Computed values

Compound, Symmetry, System, Theory, Median free path ℓ of the phonons that carry heat [nm], Median group velocity vg of the heat carriers [km/s], Median phonon scattering time for heat-carrying modes [ps]
MnTe2S6, "C2/m, No. 12", at a temperature of 300 K, r²SCAN+rVV10, 21, 2.4, 8.0
Sr3SF3, R-3, at 300 K, DFT (r2SCAN), 41, 2.6, 14
farringtonite-type Co3P2O8, -, at a temperature of 600 K, r²SCAN+U, 7.8, 2.8, 2.6
ZnMnGa4Se8, C2, at 600 K, r²SCAN+rVV10, 44, 2.1, 21